crystal; space group; system; theory; remark; result; observed
orthorhombic rubidium gold sulfide (RbAuS); No. 63; T = 300 K; r2SCAN+rVV10; -; "phonon thermal conductivity 1.3 W/(m·K); κL (isotopically pure) 1.3 W/(m·K); phonon thermal conductivity for a grain size of 100 nm 1.1 W/(m·K); lattice thermal diffusivity 0.96 mm²/s; constant-volume heat capacity 1.36 MJ/(m³ K); heat-capacity-weighted anharmonic phonon linewidth as a percentage of frequency 3.4"; -
hexagonal As1 K4 Na2 P1; No. 187; -; r2SCAN+rVV10; -; "convex hull distance ΔE_hull 1 meV per atom; atomisation energy per atom 2.04 eV atom⁻¹; density ρ 2.08 g cm⁻³"; -
orthorhombic strontium lead telluride (SrPb₂Te₃); No. 71; in the SrSn₂Te₃ lattice; PBEsol; -; computed smallest direct gap 1.335 eV; -
triclinic C₈H₁₆N₂O₁₂Se₂V₂; No. 2; -; r2SCAN+rVV10; -; "n(N 2p) per atom summed over filled states 2.5; occupied N 2p band center relative to the valence band maximum -7.86 eV; n(H 1s) per atom summed over filled states 0.6; occupied H 1s band center relative to the valence band maximum -6.54 eV; n(V 3d) per atom summed over filled states 3.0; occupied V 3d band center relative to the valence band maximum -3.39 eV"; -
monoclinic Ag5 F2 Se2; No. 12; -; r2SCAN; -; B0 52 GPa; -
tetragonal hafnium iron platinum antimonide (Hf₂FePtSb₂); No. 122; T = 300 K; r2SCAN; -; "median phonon mean free path for heat conduction 71 nm; median heat-carrier speed 2.4 km s⁻¹; thermal-conductivity-weighted median phonon lifetime 26 ps"; -
tetragonal intermetallic Ag₅In₁₂Sn; No. 97; -; r2SCAN; -; "mean imaginary relative permittivity ε″ due to interband transitions in the 800–2500 nm range 77.5; mean absorption cross section per unit volume of a small sphere in water at wavelengths from 700 to 1350 nm 1.6 μm² per μm³; mean absorption cross section per unit volume of a small sphere in water at wavelengths from 400 to 700 nm 6.9 μm² per μm³"; -
CrPt12Ga3; P4/mmm; -; r2SCAN; -; largest sphere-integrated spin magnetisation 3.04 μB; -
tetragonal scandium silver silicide (Sc₂AgSi₂); No. 127; -; PET-OMAD-S (machine-learned potential); -; formation energy from the elements -0.73 eV atom⁻¹; -
P3m1 CuScS₂(112̄0) deposited on I4₁/amd ZrSiO₄(100); -; -; r2SCAN+rVV10; -; "W_sep 0.758 J m-2; shortest interatomic distance across the interface 2.23 Å; interface dipole Δ 0.617 eV"; -
rhombohedral bismuth zinc manganese oxide (Bi₂ZnMnO₆); No. 146; T = 300 K; r2SCAN+U; -; "frequency below which phonons contribute 50% of κL 42 cm⁻¹; frequency below which phonons contribute 90% of κL 103 cm⁻¹"; -
cubic Ni2 O4 Si1; No. 227; -; r2SCAN+U; -; "dω/dP of the highest-frequency phonon 4.3 cm-1/GPa; mode Grüneisen parameter γ(ω_max) 1.17; lowest mode gamma of vibrations at 50 cm-1 or higher 0.7; bulk modulus of elasticity 225 GPa"; bulk modulus = 214 GPa (spinel (γ), 298 K, isothermal, K0' set to 4.0, X-ray diffraction)
hexagonal zirconium selenide (ZrSe); No. 194; -; PBEsol; -; "c-axis resistivity–mean free path product 22.47 10⁻¹⁶ Ω m²; relative energy E_rel (reference: P6̄m2 structure) 62.69 meV per atom"; -
triclinic Ag2 Br4 Ga1 I4 In1; No. 1; -; r2SCAN+D3(BJ)-ATM; doubtful: it includes the strain energy of another functional's geometry; formation energy from the elements -0.85 eV atom⁻¹; -
Rb2NpO4; I4/mmm; -; Boltzmann equation in r2SCAN+rVV10; without scattering by spins; "lattice thermal conductivity anisotropy ratio κ_max/κ_min at 300 K (BTE, r2SCAN) 2.66; minimum principal component of κph(300 K) from the BTE at the r²SCAN level 2.10 W/(m·K); direction-averaged lattice thermal conductivity κL at 300 K from dispersion-corrected r2SCAN 4.42 W/(m·K)"; -
Ac2H2SeS; P-3m1; -; r2SCAN; -; "electric field gradient Vzz at Ac 20.3 ×10²¹ V/m²; asymmetry parameter of the electric field gradient at Ac 0.00; electric field gradient Vzz at H -0.35 ×10²¹ V/m²; asymmetry parameter of the electric field gradient at H 0.00; absolute value of the nuclear quadrupole coupling constant of hydrogen 0.024 MHz; maximum hydrogen nuclear quadrupole resonance (NQR) frequency 0.018 MHz"; -